Calculated properties

formula & symmetry & system & functional & remark & result \\
\hline
UCl₃F & C2/m & - & r2SCAN+rVV10 & - & ΔE_hull 23 meV atom⁻¹; atomization energy per atom 4.80 eV per atom; crystallographic density D_x 5.17 g cm⁻³; ΔH_f (incl. SOC) -2.638 eV per atom \\
Zr10Si7 & P-31m & - & DFT-r2SCAN & - & density of states at the Fermi energy 0.43 per eV per atom \\
TiRhAs & F-43m & - & DFT-r2SCAN & - & average second-order on-site IFC of Ti atoms 178 N/m; average second-order on-site IFC of Rh atoms 206 N/m; average second-order on-site IFC of As atoms 173 N/m \\
Rb₆MnCl₈ & Fm-3m & - & r2SCAN+U+rVV10 shifted to the HSE06 gap & - & long-wavelength index of refraction 1.54; optical dielectric constant 2.39; index of refraction at 589 nm 1.56; ν_d 47; absorption threshold for vertical transitions at α = 1 μm⁻¹ 5.85 eV; theoretical energy difference ΔE (absorption onset minus band gap) 0.96 eV \\
Cs₃VBr₆ & R-3c & - & r2SCAN+U+rVV10 & - & atomic volume 40.2 A^3/atom \\
Sr₄Li₃AgTe₄F₄ & I-42m & -3% strain along [110], no Poisson relaxation & CAM-B3LYP & - & theoretical min. direct gap 6.091 eV \\
Ca2Lu2Si2O9 & P21/c & - & DFT-HSE06 & - & theoretical energy gap 6.30 eV \\
Sr₂In₂O₅ & - & (100)-oriented film, thickness ≈ 14 Å, indices referred to the ordered cell, Ca substituted for the outermost Sr & DFT-PBEsol & - & E_vac − E_CBM 3.26 eV \\
Eu₂RhTiO₆ & C2/m & - & DFT-r2SCAN & - & net spin moment 1.30 μ_B/atom \\
AgCuO₂ & C2/m & hole carriers & HSE06+SOC & - & maximum PF/τ at 300 K 30 ×10¹⁰ W/(m K² s); maximum PF/τ at 600 K 67 ×10¹⁰ W/(m K² s); maximum PF/τ at 900 K 90 ×10¹⁰ W/(m K² s) \\
TmAgSe₂ & P2₁2₁2₁ & selenium interstitial (Seᵢ) & r2SCAN with HSE06 band edges & 4f levels left out & ε(0/-2) − E_v 1.26 eV; E_c − ε(0/-2) 0.79 eV \\
SrCa₂BN₃ & P4/mmm & - & DFT-r2SCAN & - & C11 155 GPa; C12 38.0 GPa; C13 38.7 GPa; C33 191 GPa; C44 0.2 GPa; C66 56.0 GPa \\